Simulation summary

P2O5 [C2/c] | r²SCAN | hole self-trapping energy 1.17 eV | depth of the self-trapped hole's level 2.76 eV